compound; symmetry; system; theory; remark; result
tetragonal Y2ScAuO; P4/mmm; -; r2SCAN; -; heat of formation -1.63 eV/atom
orthorhombic RbP4N7; Pnma; -; r2SCAN; -; "1D u_rms(Rb) at 0 K 0.046 Å; 1D u_rms(P) at 0 K 0.037 Å; 1D u_rms(N) at 0 K 0.053 Å"
half-Heusler TiIrSb; F-43m; holes; r2SCAN+SOC; The undoped crystal's own electrons and holes change the coefficient by 10 μV/K or more up to 10¹⁹ per cm³ at 900 K, and the second set's often at heavier doping and lower temperature too. Those values hang on the gap, and on giving electrons and holes the same relaxation time. HSE06 gives these bands a gap of 1.59 eV; "S (300 K, doping 1e+18 cm⁻³) 562 uV/K; S (300 K, doping 1e+19 cm⁻³) 365 uV/K; S (300 K, doping 1e+20 cm⁻³) 181 uV/K; S (300 K, doping 1e+21 cm⁻³) 65 uV/K"
LiRuPdIn; F-43m; -; HSE06; -; bulk modulus B 130 GPa
orthorhombic Ag3SeF2; Immm; -; r2SCAN; -; "G 9.0 GPa; elastic modulus 25.8 GPa; ν 0.44; calculated density 7.28 g/cm3; bulk modulus 70.5 GPa; universal anisotropy index (5G_V/GR + KV/KR − 6) 4.9"
rhombohedral MgZr3Rh4; R-3m; -; SevenNet-l3i5 (machine-learned potential); -; V/N 17.5 Å³/atom
orthorhombic NbSi; Cmcm; -; phonons alone in r2SCAN, at 300 K; -; "conduction-electron mean free path at 300 K calculated with r2SCAN plus any correction for spin-orbit interaction 4.1 nm; intrinsic (phonon-limited) resistivity ρe-ph at T = 300 K (r²SCAN plus SOC correction, if any) 31.45 μΩ cm"
CaPtSi; P21/c; -; r2SCAN; -; "interband part of Im ε(ω) at a photon energy of 0.5 eV 20; interband part of Im ε(ω) at a photon energy of 0.75 eV 21; interband part of Im ε(ω) at a photon energy of 1 eV 24; interband part of Im ε(ω) at a photon energy of 1.25 eV 28; interband part of Im ε(ω) at a photon energy of 1.5 eV 29; interband part of Im ε(ω) at a photon energy of 2 eV 18"